formula  space group  theory  remark  formation energy [eV per atom]
monoclinic Ga₃In₂As₅  Cm, No. 8  PBEsol+D3  doubtful: it includes the strain energy of another functional's geometry  -0.26